Computed values

r²SCAN+U predicts that Cu$_{2}$BaO$_{2}$ [No. 141] has a mass density of 5.99 g/cm^3.